Calculated properties

compound  space group  functional  result
Li2CdSiS4  C2  r²SCAN  magnetic moment per formula unit 0.00 μB
MgVPCl  P4/mmm  LDA (VWN)  total spin moment 0.00 μB/formula unit